Simulation summary

TlTaP2O8 (P-3m1) / r2SCAN / average Tl Bader charge: 0.89 e / average Ta Bader charge: 3.18 e / average P Bader charge: 3.90 e / average O Bader charge: -1.48 e